Simulation summary

r²SCAN+rVV10 gives β-W(100) on PbSe(100) (remark: this method failed a lab check: work of separation) a work of separation W_sep of 2.18 J m⁻².
DFT (r2SCAN) gives Mg5AgGa2 in Pbam, no. 55 a ρλ along the worst axis of 15.5 ×10⁻¹⁶ Ω m².
DFT (r2SCAN) predicts that CsKRe2O8 in R-3m has a conduction-band density-of-states effective mass of 13 m₀, an effective conduction band density of states (300 K) of 1.1e+21 cm^-3, a CB1–CB2 separation of 0.00 eV, an effective mass (holes) of 5.5 m₀, a valence-band density-of-states effective mass of 11 m₀ and a valence band effective density of states N_v at 300 K of 9.2e+20 cm^-3.
DFT (LDA) predicts that NbW2Si6 in C222, no. 21 has an electronic density of states near the Fermi level (within about 0.2 eV) of 0.251 states/eV per atom.
r²SCAN+rVV10 gives FeAuSb6 in C2/m, no. 12 a Fe 3d contribution to N(E_F) in states per eV per Fe atom of 0.72, an Au 5d contribution to N(E_F) in states per eV per Au atom of 0.20, a Sb 5s contribution to N(E_F) in states per eV per Sb atom of 0.058 and a Sb 5p contribution to N(E_F) in states per eV per Sb atom of 0.25.
DFT (r2SCAN) predicts that Hf4C2BiTe in P-6m2, no. 187 has a hyperbolic window width of 0.00 eV and an average interband ε₂ between 800 and 2500 nm of 32.
optB88-vdW gives a (100)-oriented surface of BaIr2Sn2 in I4/mmm, no. 139 (film 8.9 angstroms in thickness) an electron work function of 3.52 eV.
Boltzmann equation in r²SCAN gives La4B6O15 in C2/c, no. 15 a fraction of the phonon thermal conductivity carried by interband tunneling at 300 K (r2SCAN BTE) of 16.00 % and an average phonon linewidth-to-frequency ratio at 300 K from the Boltzmann transport equation with r2SCAN of 1.80 %.
r²SCAN+rVV10 predicts that ZnInAlTeSe3 in P1, no. 1 has a G of 21.8 GPa, a Young's modulus of elasticity of 55.5 GPa, a Poisson coefficient of 0.27, a ρ_calc of 5.05 g/cm³, a modulus of hydrostatic compression of 40.2 GPa and an A_U of 1.2.
DFT (r2SCAN) predicts that Sr2LaSi6 in P6/mmm, no. 191 has an ε′(633 nm) of -11 and an Im(ε) at 633 nm of 6.5.
r²SCAN+rVV10 predicts that TcBr3 in Pmmn has a vibrational Helmholtz energy A_vib at 50 K of 25 meV atom⁻¹, a vibrational Helmholtz energy A_vib at 100 K of 19 meV atom⁻¹, a vibrational Helmholtz energy A_vib at 200 K of -5 meV atom⁻¹, a vibrational Helmholtz energy A_vib at 298 K of -41 meV atom⁻¹, a vibrational Helmholtz energy A_vib at 600 K of -194 meV atom⁻¹ and a vibrational Helmholtz energy A_vib at 1000 K of -457 meV atom⁻¹.
r²SCAN shifted to the HSE06 gap gives Ba2MnSe2F2 in P-4m2, no. 115 a direct absorption onset at α = 1 μm⁻¹ of 3.32 eV, a calculated E_onset − E_g of 0.11 eV, a direct absorption onset at α = 10 μm⁻¹ of 3.66 eV, an α_direct at λ = 589 nm of 0.00 per μm and an ideal solar cell efficiency for a 0.5 μm thick absorber with direct absorption only of 2.0 %.